Calculated properties

According to DFT (LDA), t-zirconium oxide has a volume of the conventional unit cell of 64.68 Å³, a number of atoms in the cell of 6 and a volume per atom of 10.78 Å³. According to r²SCANh, monoclinic La12Bi3AsO28 (space group C2/m) has a conventional cell volume (Z = 2) of 1364 Å³ and a volume per atom of 15.50 Å³. At the r²SCAN+rVV10 level, monoclinic AgAuRu2Se5 (space group Cm) shows a cell volume V of 348.5 Å³ and a number of atoms in the cell of 18. At the PET-MAD-S 1.6 (machine-learned potential) level, TiW4 (space group I4/m) shows a unit-cell volume (10 atoms) of 159.8 Å³ and a volume per atom of 15.98 Å³.